DFT results

Formula  Space group  Method  Total magnetic moment per formula unit [μB]
V2Ni4Pt3  C2/m, monoclinic  r2SCAN  0.00